[DFT (r2SCAN)] HfPdZn4 (#123), Pd_Zn (q = 0) center (8-fold site), 24-atom supercell: electronic DOS in a window of about ±0.4 eV centered on the Fermi energy = 0.441 states/eV per atom
[r2SCAN+SOC] Ti2V4MoWSi4 (#8): electronic DOS in a window of about ±0.4 eV centered on the Fermi energy = 0.666 states/eV per atom
[optB88-vdW] Hf2CSb (R-3m), P substituting for C, 1 in 7: electronic DOS in a window of about ±0.4 eV centered on the Fermi energy = 0.518 states/eV per atom
[DFT-LDA] Au3Ag (#25): electronic DOS in a window of about ±0.4 eV centered on the Fermi energy = 0.279 states/eV per atom
[DFT (r2SCAN)] D019 WCo3, Zn_W center, x_Zn = 25%: electronic DOS in a window of about ±0.4 eV centered on the Fermi energy = 0.765 states/eV per atom, spin polarization around the Fermi energy = -36.32 %, total spin magnetic moment of the cell = 10.56 μ_B, maximum spin magnetic moment on a single atom = 1.509 μ_B
[N12] Sc4CuRuAg4 (#65): electronic DOS in a window of about ±0.4 eV centered on the Fermi energy = 0.595 states/eV per atom
[DFT-LDA] MoWB2O8 (#81), 1/1 superlattice: electronic DOS in a window of about ±0.4 eV centered on the Fermi energy = 0.367 states/eV per atom, spin polarization around the Fermi energy = 27.30 %, maximum spin magnetic moment on a single atom = 1.155 μ_B
[hybrid DFT (HSE06)] La2ZnO2 (#139), S_O center, 1 in every 10 substituted: electronic DOS in a window of about ±0.4 eV centered on the Fermi energy = 0.353 states/eV per atom
[OFR2] BiSbAs2 (#6): electronic DOS in a window of about ±0.4 eV centered on the Fermi energy = 0.147 states/eV per atom
[hybrid DFT (HSE06)] MoW2Ge3Si3 (#38): electronic DOS in a window of about ±0.4 eV centered on the Fermi energy = 0.091 states/eV per atom